We ran DFT-r2SCAN on cubic Os<sub>3</sub>Ir (space group Fm-3m, cubic) and found that its magnetic moment per formula unit is 0.55 μB.
When orthorhombic BeCN<sub>2</sub> (space group Pmmn, orthorhombic) is calculated with r2SCAN+rVV10, the net moment per formula unit is 0.00 μB.
We ran PBE+U on K2CoP2O7 (space group P-421m) and found that its net moment per formula unit is 0.00 μB.
When trigonal Hf<sub>2</sub>VS<sub>2</sub>Se<sub>4</sub> (space group P-3m1, trigonal) is calculated with r2SCAN+D3(BJ)+SOC (remark: another spin order may be lower), the total magnetic moment is 1.05 μB per formula unit.
When triclinic Mn<sub>3</sub>OF<sub>5</sub> (space group P-1, triclinic) is calculated with r2SCAN+U, the net magnetic moment is 4.00 μB per formula unit.
We ran DFT-r2SCAN on tetragonal LiGaH<sub>4</sub> (space group I4<sub>1</sub>, tetragonal) and found that its net moment per formula unit is 0.00 μB.
When orthorhombic CrCoB (space group Fmmm, orthorhombic) is calculated with DFT-PBEsol, the total spin moment per formula unit is 0.83 μB.
We ran HSE12 on orthorhombic CoRh (space group Amm2, orthorhombic) (remark: doubtful: the cell isn't fully relaxed; another spin order may be lower) and found that its total spin moment is 3.26 μB/formula unit.
We ran DFT-HSE06 on tetragonal B<sub>3</sub>As<sub>2</sub>P (space group I-4m2, tetragonal) and found that its magnetic moment per formula unit is 0.00 μB.
When MnOs2Al3 (space group Cmmm) is calculated with DFT-HSE06, the total magnetic moment is 0.00 μB/formula unit.
We ran PBEsol+SOC on tetragonal BaMn<sub>2</sub>Sn<sub>2</sub> (space group I4/mmm, tetragonal) and found that its net moment per formula unit is 0.00 μB.
When tetragonal ThVGe (space group P4/nmm, tetragonal) is calculated with DFT-r2SCAN, the magnetic moment per formula unit is 0.00 μB.
We ran DFT-PBEsol on orthorhombic MnTe (space group Cmcm, orthorhombic) and found that its net moment per formula unit is 0.00 μB.
When Ag8Mg16Al7AsTe32 (space group I-42m) is calculated with HSEsol, the total magnetic moment is 0.00 μB/formula unit.
When Ni3TeO6-type Mn<sub>2</sub>ScSbO<sub>6</sub> is calculated with r2SCAN+U, the net magnetic moment is 0.00 μB per formula unit.
When defect chalcopyrite CdAl2S4 (space group I-4) is calculated with r2SCAN+rVV10, the net moment is 0.00 μB/formula unit.
We ran DFT-HSE06 on KGaPo2 (space group I4/mcm) and found that its magnetic moment is 0.00 μB/formula unit.
We ran DFT-r2SCAN on NaCo4GeO10 (space group C2/m) and found that its net moment is 1.00 μB/formula unit.
We ran DFT-PBE on orthorhombic Ta<sub>6</sub>Ni<sub>5</sub>B<sub>4</sub> (space group Imm2, orthorhombic) and found that its net magnetic moment is 0.00 μB per formula unit.
We ran DFT-PBE on orthorhombic NaLiMn<sub>2</sub>O<sub>4</sub> (space group Pmm2, orthorhombic) (remark: another spin order may be lower) and found that its total spin moment is 8.00 μB/formula unit.
We ran r2SCAN+U on hexagonal RbFe<sub>2</sub>O<sub>4</sub> (space group P6<sub>3</sub>22, hexagonal) and found that its net moment is 0.00 μB/formula unit.
We ran DFT-r2SCAN on trigonal BaLa<sub>2</sub>GeS<sub>2</sub> (space group P-3m1, trigonal) and found that its total spin moment is 0.00 μB/formula unit.
When tetragonal FeTe (space group P4/nmm) is calculated with r2SCAN+rVV10 (remark: other calculations of this phase find no net moment), the net magnetic moment is 2.44 μB/formula unit.
When triclinic C<sub>4</sub>H<sub>8</sub>PO<sub>4</sub>N<sub>3</sub> (space group P1, triclinic) is calculated with r2SCAN+D4, the total spin moment per formula unit is 0.00 μB.